Simulation summary

[SevenNet-l3i5 (machine-learned potential)] plutonium oxyfluoride (#129): unit cell volume = 90.41 Å³, number of atoms in the cell = 6
[r2SCAN+D3(BJ)] Cl6Hg2Mg (#12): unit cell volume = 443.8 Å³, number of formula units Z = 2
[MACE-MPA-0 (machine-learned potential)] As2Hf3S3 (#189): unit cell volume = 161.1 Å³, number of atoms in the cell = 8, volume per atom = 20.13 Å³
[r2SCAN] GaInO2 (#166): unit cell volume (hexagonal axes) = 151.7 Å³, number of formula units Z = 3
[r2SCAN+SOC] CN3NbW3 (#38): unit cell volume = 166.4 Å³, number of atoms in the cell = 16, volume per atom = 10.40 Å³
[TM] BiTe2Ti (#187): unit cell volume = 112.9 Å³, number of formula units Z = 1, volume per atom = 28.23 Å³
[r2SCAN+U+rVV10] C2H14F2Fe2N2O10S2 (P-1): unit cell volume = 297.5 Å³, number of atoms in the cell = 34, volume per atom = 8.750 Å³
[SevenNet-0+D3(BJ) (machine-learned potential)] Cu2GaInO4 (#164): unit cell volume = 99.93 Å³, number of formula units Z = 1, volume per atom = 12.49 Å³
[LAK] Cs2CuF6Rh (#225): unit cell volume (Z = 4) = 635.6 Å³, volume per atom = 15.89 Å³
[SevenNet-0 (machine-learned potential)] AgNaTiO3 (C2/c): unit cell volume (Z = 4) = 330.1 Å³, volume per atom = 13.75 Å³
[r2SCAN] Rh2CuGa4 (R-3m): unit cell volume (hexagonal axes, Z = 3) = 307.7 Å³
[SevenNet-0 (machine-learned potential)] Tl3AsS3 (R3m) (remark: doubtful: it relaxed to a cell whose proportions differ from the given one's by over 8%): unit cell volume (hexagonal axes) = 618.5 Å³, number of formula units Z = 3, volume per atom = 29.45 Å³
[r2SCAN] Mg4ZnO5 (C2/m): unit cell volume = 187.6 Å³, number of atoms in the cell = 20
[r2SCAN+rVV10] Cs2In4Pt (#139): unit cell volume (14 atoms) = 590.0 Å³
[PBE] As3GaIn4Sb2 (#8): unit cell volume = 619.8 Å³, number of formula units Z = 2, volume per atom = 30.99 Å³
[optB86b-vdW] Mn3N (#182): unit cell volume = 79.44 Å³, number of formula units Z = 2
[GAM] Cs2KRbSSe (#24): unit cell volume = 1105 Å³, number of atoms in the cell = 24
[PBEsol] Al3As7Ga3In (#160): unit cell volume (hexagonal axes, 42 atoms) = 987.1 Å³
[r2SCAN+rVV10] Ba9N2Sb3 (#164): unit cell volume (Z = 1) = 486.8 Å³
[r2SCAN+rVV10] ordered Cd0.6Zn0.4S (#5): unit cell volume = 451.0 Å³, number of atoms in the cell = 20, volume per atom = 22.55 Å³
[PBEsol] Co4Cr3Fe (#11): unit cell volume = 163.9 Å³, number of atoms in the cell = 16
[PBEsol] AlB6Mg2 (#166): unit cell volume (hexagonal axes) = 243.7 Å³, number of formula units Z = 3
[r2SCAN] Ti3Y (#63): unit cell volume (Z = 4) = 327.1 Å³
[PET-OMat-S (machine-learned potential)] BaRhAg2In4 (R-3m): unit cell volume (hexagonal axes) = 601.4 Å³, number of formula units Z = 3